Computed values

At the PET-OMat-S (machine-learned potential) level, Sn6S3Se2Te in P2/m, #10 shows a cell volume of 327.1 Å³ and a number of formula units Z of 1.
At the EAM (force field) level, MgNiPd3Ag4 in Imm2 shows a cell volume (Z = 2) of 291.0 Å³ and a volume per atom of 16.17 Å³.